Computed values

Task: estimate the CHGNet 0.3.0 (machine-learned potential) result for ditantalum nitride (P-31m).
Answer: unit cell volume 121.1 Å³ and number of formula units Z 3

Q: What does r²SCAN give for B<sub>5</sub>PAs<sub>3</sub>Sb (R3m)?
A: The unit cell volume (hexagonal axes, Z = 3) is 424.4 Å³.

Task: estimate the DFT-LDA result for Mo2SSeTe2 (P3m1).
Answer: unit cell volume (6 atoms) 124.2 Å³

Q: What does r²SCAN give for sodium hydrogen selenide (Cc)?
A: The unit cell volume is 299.2 Å³, the number of formula units Z is 4 and the volume per atom is 24.93 Å³.

Task: estimate the r²SCAN result for chromium phosphide (P-6m2).
Answer: unit cell volume (Z = 1) 24.18 Å³

Q: What does PET-OMat-S (machine-learned potential) give for Sn<sub>2</sub>Pt<sub>2</sub>S<sub>7</sub>Se (Cm)?
A: The unit cell volume is 560.0 Å³ and the number of formula units Z is 2.

Q: What does rev-vdW-DF2 give for CsMnBr3 (P63/mmc)?
A: The unit cell volume is 315.9 Å³, the number of atoms in the cell is 10 and the volume per atom is 31.59 Å³.

Task: estimate the r²SCAN result for TiCr3Ge2C2 (P3m1).
Answer: unit cell volume 98.32 Å³ and number of atoms in the cell 8

Q: What does GGA-PBEsol give for YZrSnC (P-3m1)?
A: The unit cell volume is 156.0 Å³, the number of formula units Z is 2 and the volume per atom is 19.50 Å³.

Q: What does r²SCAN+U give for Na<sub>3</sub>Y<sub>2</sub>MnO<sub>6</sub> (C2/m)?
A: The unit cell volume (Z = 2) is 305.5 Å³ and the volume per atom is 12.73 Å³.

Task: estimate the OFR2 result for SrIrNiP<sub>2</sub> (I-4m2).
Answer: unit cell volume 176.0 Å³ and number of formula units Z 2

Task: estimate the MACE-MPA-0 (machine-learned potential) result for TaRuO<sub>4</sub> (I4<sub>1</sub>md).
Answer: unit cell volume (Z = 4) 275.3 Å³ and volume per atom 11.47 Å³

Task: estimate the r²SCAN result for iron distannide (Fddd).
Answer: unit cell volume (48 atoms) 945.4 Å³

Task: estimate the HSE06+D3(BJ) result for Zn<sub>2</sub>TeS (P1).
Answer: unit cell volume 280.4 Å³, number of formula units Z 3 and volume per atom 23.37 Å³

Task: estimate the PET-MAD-S 1.6 (machine-learned potential) result for Ge<sub>2</sub>STe (Cm) (remark: doubtful: it relaxed to a cell whose proportions differ from the given one's by over 8%).
Answer: unit cell volume 199.4 Å³ and number of atoms in the cell 8

Q: What does rigid-ion Morse (force field) give for ilmenite-type magnesium metastannate (R-3)?
A: The unit cell volume (hexagonal axes) is 343.6 Å³ and the number of formula units Z is 6.